According to r²SCAN+rVV10 with HSE06 band edges, H_i in monoclinic Mo2ZrO8 (#12) (remark: further charges may be stable) has a 300 K emission peak width (FWHM) for capture of a VBM hole by the 0 charge state of 0.74 eV.
At the r²SCAN with HSE06 band edges level, Sb_Sn in rhombohedral SnCaF6 (#148) shows a 300 K emission peak width (FWHM) for capture of a VBM hole by the 0 charge state of 0.93 eV.
At the r²SCAN with HSE06 band edges level, Va_S in tetragonal Al2CS (#122) (remark: further charges may be stable) shows a 300 K emission peak width (FWHM) for capture of a VBM hole by the +1 charge state of 0.47 eV.
At the HSE level, Na on Ga's site in wurtzite GaN (P63mc) shows a FWHM at 300 K of the luminescence from electron capture by a centre of charge -1 of 0.43 eV.
At the DD-RSH-CAM level, Va_O in baddeleyite-type HfO2 (site 4e at 0.43 0.17 0.66) (remark: further charges may be stable) shows a 300 K emission peak width (FWHM) for capture of a VBM hole by the +1 charge state of 0.68 eV.
According to r²SCAN with HSE06 band edges, Mg_Y in monoclinic Sc3YO6 (#11) has a FWHM at 300 K of the luminescence from electron capture by a centre of charge 0 of 0.66 eV.
At the r²SCAN+rVV10 with HSE06 band edges level, Mg vacancy in Mg2HgTe3 (Cc) (site 4a at 0.0 0.25 0.5) (remark: further charges may be stable) shows a FWHM at 300 K of the luminescence from electron capture by a centre of charge -1 of 0.33 eV.
According to r²SCAN with HSE06 band edges, Mg_Na in beta-NaBH4 (#137) (remark: further charges may be stable) has a 300 K emission peak width (FWHM) for capture of a VBM hole by the -1 charge state of 0.75 eV.
At the r²SCAN with HSE06 band edges level, Va_O in monoclinic CaO2 (#15) shows a FWHM at 300 K of the luminescence from electron capture by a centre of charge -1 of 0.78 eV.
At the r²SCAN with HSE06 band edges level, Fe_Sn in orthorhombic Sn2MgO5 (#63) (remark: further charges may be stable) shows a 300 K emission peak width (FWHM) for capture of a VBM hole by the -1 charge state of 0.58 eV.
According to r²SCAN with HSE06 band edges, Al on Ti's site in baddeleyite-type TiO2 (P21/c) has a FWHM at 300 K of the luminescence from electron capture by a centre of charge 0 of 0.55 eV.
At the r²SCAN with HSE06 band edges level, a vanadium-on-lithium substitution in tetragonal Li8N2Te (#109) (site 8b at 0 0.15 0.18) shows a 300 K emission peak width (FWHM) for capture of a VBM hole by the +1 charge state of 0.53 eV.
At the r²SCAN with HSE06 band edges level, N_O in tetragonal CuLiO (#139) shows a 300 K emission peak width (FWHM) for capture of a VBM hole by the -1 charge state of 0.31 eV.
At the r²SCAN with HSE06 band edges level, C_N in trigonal Sr3P6O6N8 (#147) (site 2d at 1/3 2/3 0.58) (remark: further charges may be stable) shows a FWHM at 300 K of the luminescence from electron capture by a centre of charge 0 of 0.78 eV.
At the HSE level, H_i in cubic CeO2 shows a 300 K emission peak width (FWHM) for capture of a VBM hole by the 0 charge state of 0.53 eV.
According to r²SCAN with HSE06 band edges, Ta_Y in orthorhombic TaY3O7 (#20) (site 8c at 0.23 0.27 0.26) (remark: further charges may be stable) has a 300 K emission peak width (FWHM) for capture of a VBM hole by the 0 charge state of 0.65 eV.